First-principles data

tetragonal PbGe4SiN8 in I-4, tetragonal (uniaxially strained by +0.8% along [001]) was studied in HSE06, where its mean ε_trans equals -0.286 %.
Within r²SCAN, γ''-NbNi3 in I4/mmm (-2% uniaxial strain along [001]) is found to have a mean ε_trans of 0.721 %.
Within GGA-PBEsol, SnMg2F6 in P-62m (+0.5% uniaxial strain along [0001]) is found to have a mean ε_trans of -0.125 %.